1. NbRhAs [No. 62]: r2SCAN interband contribution to ε_2 at 0.5 eV 47, interband contribution to ε_2 at 0.75 eV 31, interband contribution to ε_2 at 1 eV 26, interband contribution to ε_2 at 1.25 eV 26, interband contribution to ε_2 at 1.5 eV 27, interband contribution to ε_2 at 2 eV 26
2. β-thorium chloride, native Cl interstitial, in the growth environment that most promotes this defect: r²SCAN+rVV10 with HSE06 band edges E_form (E_F at midgap) 0.33 eV
3. ordered Hg0.5Cd0.5Te [No. 160]: HSE06 + SOC undoped Seebeck coefficient at room temperature in the density-of-states scattering model -503 μV/K, undoped Seebeck coefficient at 600 K in the density-of-states scattering model -235 μV/K, undoped Seebeck coefficient at 900 K in the density-of-states scattering model -156 μV/K
4. Na2LiAlH6 [Fm-3m]: r2SCAN incompressibility 37 GPa
5. MgMn22B6 [No. 225]: r2SCAN (remark: the magnetic order is undecided) maximum local magnetic moment 3.57 Bohr magnetons, magnetization 0.14 T, absolute spin polarisation at the Fermi level 20 %, energetic preference for ferromagnetism over the lowest-lying alternative ordering -259.9 meV per magnetic atom
6. α-divanadium pentoxide, N atom occupying an O lattice site, crystallographic site 4e, x/a = 0.25, y/b = 0.57, z/c = 1.0: HSE06 (2+/3+) charge transition level above the VBM 1.84 eV, (2+/3+) charge transition level below the CBM 1.42 eV
7. In5Sn2Bi [No. 55]: r2SCAN DOS-weighted average of E − E_F over occupied Sn 5p states -2.85 eV, 6s orbital population per Bi atom (occupied states) 1.7, DOS-weighted average of E − E_F over occupied Bi 6s states -10.70 eV, 6p orbital population per Bi atom (occupied states) 3.2, DOS-weighted average of E − E_F over occupied Bi 6p states -2.53 eV
8. MoF4 (molybdenum(IV) fluoride) [No. 136]: r²SCAN+U+rVV10 shifted to the HSE06 gap refractive index n (λ → ∞) 1.68, ε_∞ 2.83, optical constant n at 589 nm 1.71, long-wavelength refractive-index anisotropy 0.089, birefringence at a wavelength of 589 nm 0.088, photon energy at which the direct absorption coefficient reaches 1 μm⁻¹ 4.54 eV
9. Bi2CdS4 [No. 166]: r2SCAN electronic part of the relative permittivity at the r²SCAN level 11.06
10. Ni3Rh2Cu [Fddd]: r2SCAN V_zz(Rh) 1.25 ×10²¹ V/m², η of the EFG at Rh 0.97, V_zz(Cu) 0.68 ×10²¹ V/m², η of the EFG at Cu 0.80, abs(C_Q) for Cu 3.64 MHz, highest nuclear quadrupole resonance frequency of copper 2.01 MHz
11. Sr2Au2SbAs [No. 187]: r²SCAN+rVV10 ΔH_f -1.01 eV atom⁻¹
12. PtAu2Sb6 [No. 162]: r²SCAN+rVV10 g(E_F) 0.39 per eV per atom
13. CaHOBr [No. 186]: AM05 V/N 17.2 Å³/atom
14. spinel MnTi2O4: r2SCAN reflectance difference between polarizations at 555 nm 0 points
15. SrBiCr2O6 [P1]: r²SCAN+U energy above hull (E_hull) 40 meV atom⁻¹, mass per unit volume 7.10 g cm⁻³, formation energy E_f calculated with spin–orbit coupling (SOC) -2.192 eV atom⁻¹
16. BaPr2NiO5 [No. 71]: r²SCAN+U K_0 128 GPa